| Crystal | Space group | Theory | Result |
|---|---|---|---|
| rhombohedral CuAl₄MnSe₈ | R3m | GGA-PBEsol | volume of the unit cell (hexagonal axes) 861.8 Å³; number of formula units Z 3 |
| trigonal Ag₂CuSn | P3m1 | vdW-DF-C09 | conventional cell volume (4 atoms) 70.56 Å³; volume per atom 17.64 Å³ |
| rock-salt BaO | Fm-3m | HSE06 hybrid DFT | cell volume V (Z = 4) 169.2 Å³ |
| GdBi7MnGe7Te20 | Cm | r²SCAN+rVV10 | conventional cell volume (Z = 2) 2246 Å³ |
| orthorhombic BaSrHfS₄ | Cmmm | GGA-PBEsol | unit cell volume 724.6 Å³; number of formula units Z 4 |
| rhombohedral Cs₃C₈ | R-3m | r²SCAN+rVV10 | conventional cell volume (hexagonal axes) 1968 Å³; number of atoms in the cell 66; volume per atom 29.82 Å³ |
| Tl2Na3Ag3Se4 | Cm | AM05 | unit cell volume (24 atoms) 637.5 Å³ |
| orthorhombic BaCoIrAs₂ | F222 | r2SCAN meta-GGA | volume of the conventional unit cell (Z = 4) 409.1 Å³ |
| orthorhombic HgCd₃As₂Br₂ | Pmma | r2SCAN meta-GGA | unit cell volume 494.4 Å³; number of formula units Z 2 |
| Ti2ON | P4/mmm | r2SCAN meta-GGA | volume of the unit cell (4 atoms) 38.20 Å³ |
| monoclinic BaSbAsP | C2 | vdW-DF3-opt2 | conventional cell volume 455.3 Å³; number of formula units Z 4 |
| SrLaCuTe2Se | Cmcm | r²SCAN+rVV10 | unit-cell volume 699.8 Å³; number of atoms in the cell 24; volume per atom 29.16 Å³ |